Computed values

## Ag1 Er1 S2 (I41md)
HSE06+D3 results
calculated density: 6.86 g/cm³
E_hull (compound itself excluded from the hull): 16 meV per atom

## Au1 P1 S1 (Pnma)
r²SCAN results
calculated density: 6.37 g/cm³
atomization energy per atom: 3.40 eV atom⁻¹
electronic density of states at the Fermi level N(EF): 0.025 per eV per atom

## a-Si0.5Ge0.33Mg0.17O1.83
r2SCAN+rVV10 results
remark: a learned potential made the glass
mass density (ρ): 3.005 g/cm³
Young's modulus (Y): 69.184 GPa
mean cationic coordination number ⟨CN⟩: 4.229
average bond distance: 1.748 Å
ΔE_form: -2.511 eV atom⁻¹

## Ag1 Na2 P1 (P63/mmc)
r²SCAN results
calculated density: 3.80 g/cm³
E_hull (compound itself excluded from the hull): 69 meV per atom
atomization energy per atom: 2.47 eV atom⁻¹

## As1 Cu2 Sb1 Sr1 (P4/nmm)
r²SCAN results
calculated density: 6.65 g/cm³

## Co8 Ir1 (I4/mmm)
r²SCAN results
calculated density: 10.77 g/cm³
atomization energy per atom: 4.98 eV atom⁻¹
electronic density of states at the Fermi level N(EF): 0.71 per eV per atom

## amorphous Ge12Te88
r2SCAN+rVV10 results
remark: a learned potential made the glass
mass density (ρ): 5.62 g/cm³

## Hf7 O16 Si1 (P1)
r²SCAN results
calculated density: 9.46 g/cm³
E_hull (compound itself excluded from the hull): 96 meV per atom
atomization energy per atom: 7.56 eV atom⁻¹

## Ba1 Ca1 F7 La1 (P21/c), no spin
r2SCAN+U results
calculated density: 4.97 g/cm³

## Ge1 Hf1 O3 (R3m)
r²SCAN results
calculated density: 7.061 g/cm³
mean distance to the closest neighbouring atom: 1.977 Å
lattice parameter along the a axis: 5.780 Å
length of lattice vector c: 7.294 Å
average of the 3 shortest interatomic distances from the Ge site: 1.969 Å

## Ba1 C2 O6 Rb2 (R-3m)
r²SCAN results
calculated density: 3.75 g/cm³
E_hull (compound itself excluded from the hull): 25 meV per atom
atomization energy per atom: 5.37 eV atom⁻¹

## ordered LuAs0.25P0.75 (Pm-3m)
GGA-PBEsol results
calculated density: 8.709 g/cm³
mean distance to the closest neighbouring atom: 2.745 Å
lattice parameter along the a axis: 5.490 Å
average of the 6 shortest interatomic distances from the Lu site: 2.745 Å

## Br1 Ca1 I5 In2 Pb1 (P1)
r²SCAN results
calculated density: 4.525 g/cm³
mean distance to the closest neighbouring atom: 3.134 Å
lattice parameter along the a axis: 8.322 Å
length of lattice vector b: 8.412 Å
length of lattice vector c: 8.513 Å
average distance from Br to its 4 nearest neighbors: 3.193 Å

## C10H8Br2F2Sb2Pd (P-1)
rVV10 results
calculated density: 3.381 g/cm³
mean distance to the closest neighbouring atom: 1.374 Å
lattice parameter along the a axis: 3.909 Å
length of lattice vector b: 8.808 Å
length of lattice vector c: 9.819 Å
average of the 2 shortest interatomic distances from the Pd site: 2.025 Å

## Cr1 Fe1 La1 Mn1 N4 (P31), no spin
r²SCAN results
calculated density: 6.44 g/cm³
atomization energy per atom: 4.80 eV atom⁻¹
electronic density of states at the Fermi level N(EF): 0.819 per eV per atom

## KAsO3 (P-1)
r²SCAN results
calculated density: 3.06 g/cm³
E_hull (compound itself excluded from the hull): -18 meV per atom
atomization energy per atom: 4.08 eV atom⁻¹

## a-SiAlOxNy (Si:Al = 80:20, O:N = 27:73)
r2SCAN+rVV10 results
remark: a learned potential made the glass
mass density (ρ): 2.945 g/cm³
Young's modulus (Y): 215.847 GPa
mean cationic coordination number ⟨CN⟩: 4.088
average bond distance: 1.751 Å
ΔE_form: -1.571 eV atom⁻¹

## amorphous Fe74P21Ga5
r²SCAN results
remark: a learned potential made the glass
mass density (ρ): 7.12 g/cm³

## ScTi2O5 (Cmcm)
r²SCAN results
calculated density: 3.80 g/cm³
atomization energy per atom: 6.90 eV atom⁻¹

## Ba4 Bi3 Cu1 O12 (Im-3m)
r²SCAN results
calculated density: 7.79 g/cm³

## Fe1 P1 Pd1 (P4/nmm)
r²SCAN results
calculated density: 7.75 g/cm³
atomization energy per atom: 4.43 eV atom⁻¹
electronic density of states at the Fermi level N(EF): 0.65 per eV per atom

## Ag1 Cu7 (Pmmm)
r²SCAN results
calculated density: 9.39 g/cm³
E_hull (compound itself excluded from the hull): 50 meV per atom
atomization energy per atom: 3.72 eV atom⁻¹
electronic density of states at the Fermi level N(EF): 0.27 per eV per atom

## Co4 Cu1 Hf1 (F-43m)
r²SCAN results
calculated density: 10.5 g/cm³

## chalcopyrite BeSiAs2
r2SCAN+rVV10 results
calculated density: 4.13 g/cm³
E_hull (compound itself excluded from the hull): -118 meV per atom
atomization energy per atom: 4.00 eV atom⁻¹